First-principles data

crystal  space group  method  plasma energy in r2SCAN [eV]  resistivity at 300 K of a square wire 8 nm wide in r2SCAN [μΩ cm]  phonon-limited resistivity at 77 K by Ziman's formula in r2SCAN [μΩ cm]  rise of the phonon-limited resistivity with temperature at 300 K in r2SCAN [% per K]  Drude lifetime of the electrons at 300 K in r2SCAN [fs]  ratio of the highest to the lowest resistivity by direction
Mg<sub>5</sub>In  R32  r2SCAN meta-GGA  6.43  18.4  1.42  0.36  14.3  1.40